Calculations on Mn substituting for Fe in FeCo3Ga2 [P4/mmm] (1 in 4) with PBEsol yield a density of states within about 0.4 eV of the Fermi level of 0.557 states/eV per atom, a spin polarisation near the Fermi level of 5.12 %, a net spin moment of the cell of 19.88 μB and a largest spin moment on one atom of 2.942 μB.
With r2SCAN, we obtain for a (010)-oriented IrPdSi2 surface [#11] (8.8 Å slab) a surface energy of 1.97 J/m².
With r2SCAN+rVV10, we obtain for a D022 NbGa3(112)/monoclinic Sr2B2O5(001) stack (remark: this method failed a lab check: work of separation) a work of separation of 0.89 J/m².
With r2SCAN, we obtain for CeZnN2 [R-3m] a distance to the next valence band of 0.06 eV.